r2SCAN with spin–orbit coupling gives holes in BiS2 (P21) (remark: The undoped crystal's own electrons and holes change the coefficient by 10 μV/K or more up to 10¹⁸ per cm³ at 600 K and up to 10¹⁹ at 900 K, and the second set's often at heavier doping and lower temperature too. Those values, of which some even have their sign reversed, hang on the gap, and on giving electrons and holes the same relaxation time. r2SCAN usually makes a gap too narrow. HSE06 gives these bands a gap of 0.96 eV) a thermopower S with 1e+18 carriers/cm³ at 600 K of 664 uV/K, a thermopower S with 1e+19 carriers/cm³ at 600 K of 495 uV/K, a thermopower S with 1e+20 carriers/cm³ at 600 K of 300 uV/K and a thermopower S with 1e+21 carriers/cm³ at 600 K of 118 uV/K. PBEsol gives Ge substituting for N (next to 3 Zr) in Zr3Si3N8 (R3) (1 in 16) an energy of substitution of 6.36 eV. PBEsol predicts that La$_{2}$YB$_{10}$O$_{19}$ (C2) has a static dielectric constant ε$_{0}$ of 9.3. r2SCAN+rVV10 gives Rb2TlPaI8 (P-1) a V/N of 45.4 Å³/atom.